formula  theory  remark  result
film of ilmenite-type CaSnO3(0001) on rhombohedral Al2O3(0001)  r²SCAN+rVV10 with HSE06 band edges  -  valence band lineup (film measured from the substrate) 0.220 eV; conduction band lineup (film measured from the substrate) -3.17 eV
film of trigonal MgI2(0001) on hexagonal CdSe(10-10)  r²SCAN+rVV10 with HSE06 band edges  -  valence band lineup (film measured from the substrate) -0.970 eV; conduction band lineup (film measured from the substrate) 1.71 eV
film of monoclinic Y2Si2O7(010) on cubic InSb(110)  r²SCAN+rVV10 with HSE06 band edges  -  valence band lineup (film measured from the substrate) -3.34 eV; conduction band lineup (film measured from the substrate) 3.19 eV
film of cubic SrF2(110) on cubic GaN(110)  r²SCAN+rVV10 with HSE06 band edges  -  valence band lineup (film measured from the substrate) -3.74 eV; conduction band lineup (film measured from the substrate) 2.33 eV
film of tetragonal LaCuOS(102) on cubic CdS(110)  r²SCAN+rVV10 with HSE06 band edges  -  valence band lineup (film measured from the substrate) 0.940 eV; conduction band lineup (film measured from the substrate) 1.69 eV
film of perovskite YScO3(100) on cubic CeO2(110)  r²SCAN+rVV10 with HSE06 band edges  -  valence band lineup (film measured from the substrate) -0.654 eV; conduction band lineup (film measured from the substrate) 2.17 eV
film of cubic CdSe(110) on chalcopyrite AgGaTe2(110)  r²SCAN+rVV10 with dielectric-dependent hybrid r²SCAN band edges  not checked against measurements  valence band lineup (film measured from the substrate) -1.07 eV; conduction band lineup (film measured from the substrate) -0.47 eV
film of TiO2(101) [I41/amd] on zinc-blende ZnTe(110)  r²SCAN+rVV10 with HSE06 band edges  -  valence band lineup (film measured from the substrate) -3.08 eV; conduction band lineup (film measured from the substrate) -1.52 eV
film of orthorhombic Si2CN4(100) on tetragonal CuInSe2(110)  r²SCAN+rVV10 with HSE06 band edges  -  valence band lineup (film measured from the substrate) -1.40 eV; conduction band lineup (film measured from the substrate) 3.62 eV
film of cubic BeS(110) on tetragonal CuGaSe2(101)  r²SCAN+rVV10 with HSE06 band edges  -  valence band lineup (film measured from the substrate) -1.97 eV; conduction band lineup (film measured from the substrate) 0.749 eV
F-43m AlP(110) on P63/mmc WSe2(0001)  r²SCAN+rVV10 with HSE06 band edges  -  valence band lineup (film measured from the substrate) -1.30 eV; conduction band lineup (film measured from the substrate) -0.45 eV
film of hexagonal BaAgP(0001) on monoclinic MgGeO3(110)  r²SCAN+rVV10 with HSE06 band edges  -  valence band lineup (film measured from the substrate) 4.59 eV; conduction band lineup (film measured from the substrate) 0.738 eV
film of hexagonal CdSe(10-10) on hexagonal BeO(11-20)  r²SCAN+rVV10 with HSE06 band edges  -  valence band lineup (film measured from the substrate) 2.70 eV; conduction band lineup (film measured from the substrate) -5.44 eV
film of tetragonal InGaAs2(100) [zincblende (110)] on tetragonal AlGaAs2(100) [zincblende (110)]  HSE06  not checked against measurements  valence band lineup (film measured from the substrate) 0.41 eV; conduction band lineup (film measured from the substrate) -0.77 eV
film of tetragonal BiOF(001) on tetragonal BaTiO3(100)  r²SCAN+rVV10 with HSE06 band edges  -  valence band lineup (film measured from the substrate) -1.06 eV
film of cubic Ge(110) on β-SiB3(110)  r²SCAN+rVV10 with HSE06 band edges  -  valence band lineup (film measured from the substrate) 1.14 eV; conduction band lineup (film measured from the substrate) -0.38 eV